{"compound": "Hf2Sc20Ba4Cs2Ge6N17", "space_group": "I4/mmm", "method": "r2SCAN meta-GGA", "unit cell volume (Z = 2) [Å³]": 1813}
{"compound": "romarchite (SnO)", "method": "vdW-DF3-opt2", "unit cell volume [Å³]": 71.36, "number of atoms in the cell": 4}
{"compound": "rutile RuO2", "method": "PET-OMAD-S (machine-learned potential)", "unit cell volume (Z = 2) [Å³]": 61.75}
{"compound": "Ga7In12Mg", "space_group": "R-3", "method": "r2SCAN meta-GGA", "unit cell volume (hexagonal axes, Z = 3) [Å³]": 1409, "volume per atom [Å³]": 23.49}
{"compound": "GeSi2O6", "space_group": "C2", "method": "PET-MAD-S 1.6 (machine-learned potential)", "unit cell volume [Å³]": 234.0, "number of atoms in the cell": 18, "volume per atom [Å³]": 13.00}
{"compound": "ZrHf3", "space_group": "Pm-3m", "method": "HSE06 hybrid DFT", "unit cell volume [Å³]": 92.37, "number of formula units Z": 1, "volume per atom [Å³]": 23.09}
{"compound": "Sr2Zn2GeSn", "space_group": "P-6m2", "method": "r2SCAN meta-GGA", "unit cell volume [Å³]": 158.5, "number of formula units Z": 1}
{"compound": "Hf3S4Se2", "space_group": "Cm", "method": "PET-OMAD-S+D3(BJ) (machine-learned potential)", "unit cell volume (Z = 2) [Å³]": 379.0}
{"compound": "Al3GaSb2As2", "space_group": "Pmm2", "method": "PET-MAD-S 1.6 (machine-learned potential)", "unit cell volume (8 atoms) [Å³]": 208.2}
{"compound": "Al4CuRh", "space_group": "C2/m", "method": "DFT (PBEsol)", "unit cell volume [Å³]": 168.3, "number of formula units Z": 2, "volume per atom [Å³]": 14.02}
{"compound": "Zr2AgZn", "space_group": "P4/mmm", "method": "mBEEF", "unit cell volume (4 atoms) [Å³]": 75.96}
{"compound": "2-MnP4", "method": "DFT (PBE)", "unit cell volume [Å³]": 146.5, "number of atoms in the cell": 10}
{"compound": "InBaKP2", "space_group": "Cmc2_1", "method": "DFT (PBE)", "unit cell volume [Å³]": 634.8, "number of formula units Z": 4, "volume per atom [Å³]": 31.74}
{"compound": "Sn5Ba", "space_group": "P6/mmm", "method": "DFT (PBE)", "unit cell volume [Å³]": 200.4, "number of atoms in the cell": 6}
{"compound": "SnCu2", "space_group": "P4/nmm", "method": "AM05", "unit cell volume [Å³]": 92.92, "number of formula units Z": 2}
{"compound": "B1 PbSe", "method": "DFT (PBE)", "unit cell volume (8 atoms) [Å³]": 240.4}